First-principles data

Task: estimate the DFT (r2SCAN) result for BaBi2O4 (C2/m).
Answer: mean distance from the Ba site to its 6 nearest neighbours 2.681 Å